Computed values

PdCo3 (P-6m2) by rSCAN → magnetic moment 5.97 μB/formula unit
kyanite (Al$_{2}$O$_{5}$Si) by DFT-r2SCAN → magnetic moment 0.00 μB/formula unit
AsPSnZn (Cc) by r2SCAN+rVV10 → magnetic moment 0.00 μB/formula unit
Ba$_{6}$CuIr (R$\bar{3}$) by DFT-r2SCAN → magnetic moment 0.63 μB/formula unit